Computed values

Task: estimate the r2SCAN+rVV10 result for C6H4Cl2O2 (space group P21/c).
Answer: hull distance 238 meV per atom, cohesive energy Ec 4.91 eV atom⁻¹ and theoretical density 1.83 g/cm^3

Q: What does r2SCAN meta-GGA give for BO9Tb3W (space group P6_3) (remark: 4f levels left out)?
A: The hull distance is 3 meV per atom, the theoretical density is 8.11 g/cm^3 and the energy of formation including the spin-orbit interaction is -3.335 eV atom⁻¹.

Q: What does r2SCAN+U give for Li2Fe2Mo3O12 (space group Pbcn)?
A: The hull distance is 24 meV per atom and the theoretical density is 3.50 g/cm^3.
Measurements on Li2Fe2Mo3O12 (Pnma) find a density of 4.19 g/cm³ (single crystal, X-ray density, X-ray diffraction).

Task: estimate the r2SCAN meta-GGA result for tetragonal perovskite strontium zirconate.
Answer: hull distance 10 meV per atom, cohesive energy Ec 6.78 eV atom⁻¹ and theoretical density 5.41 g/cm^3
Experimentally, SrZrO3 (I4/mcm) has a density of 5.3 g/cm³ (tetragonal perovskite, 1173 K, theoretical density).

Q: What does r2SCAN+rVV10 give for C13H17ClN2O3S (space group P-1)?
A: The hull distance is 218 meV per atom, the cohesive energy Ec is 4.63 eV atom⁻¹ and the theoretical density is 1.56 g/cm^3.

Q: What does r2SCAN+U give for NiP2TeO9 (space group Pnma)?
A: The hull distance is 67 meV per atom, the theoretical density is 3.78 g/cm^3 and the energy of formation including the spin-orbit interaction is -1.784 eV atom⁻¹.

Q: What does r2SCAN+U give for Ba3Ce2F2O5 (space group I4/mmm)?
A: The hull distance is 106 meV per atom and the theoretical density is 5.57 g/cm^3.

Q: What does r2SCAN+U give for CuF6NaNi (space group P-31c)?
A: The hull distance is 0.0 meV per atom and the theoretical density is 3.91 g/cm^3.

Q: What does r2SCAN meta-GGA give for F7RhY (space group P2_1/c)?
A: The hull distance is 0.0 meV per atom, the cohesive energy Ec is 4.68 eV atom⁻¹ and the theoretical density is 4.32 g/cm^3.

Task: estimate the r2SCAN meta-GGA result for HO5PPd (space group P-1).
Answer: hull distance 0.0 meV per atom, cohesive energy Ec 4.38 eV atom⁻¹ and theoretical density 4.35 g/cm^3

Q: What does r2SCAN meta-GGA give for MnO6PuRb (space group P312)?
A: The hull distance is 102 meV per atom, the cohesive energy Ec is 4.87 eV atom⁻¹, the theoretical density is 5.39 g/cm^3 and the energy of formation including the spin-orbit interaction is -2.247 eV atom⁻¹.

Q: What does r2SCAN+U give for BaCeO2Cl (space group P4mm)?
A: The hull distance is 71 meV per atom and the theoretical density is 4.55 g/cm^3.